Computed values

DFT (r2SCAN) predicts that Ca3Mg9Ag2 [Immm] has a reflectivity (450 nm) of 72 %, a reflectivity (550 nm) of 80 %, a reflectivity (633 nm) of 81 % and a reflectivity (650 nm) of 81 %. DFT (r2SCAN) gives W3Mo3Al2 [R32] a reflectivity (450 nm) of 56 %, a reflectivity (550 nm) of 58 %, a reflectivity (633 nm) of 58 % and a reflectivity (650 nm) of 58 %. r2SCAN+rVV10 gives BaAuBi2 [Cmcm] a reflectivity (450 nm) of 42 %, a reflectivity (550 nm) of 44 %, a reflectivity (633 nm) of 45 % and a reflectivity (650 nm) of 46 %. DFT (r2SCAN) gives Sr2Pd3AuZn4 [P-4m2] a reflectivity (450 nm) of 56 %, a reflectivity (550 nm) of 68 %, a reflectivity (633 nm) of 71 % and a reflectivity (650 nm) of 72 %.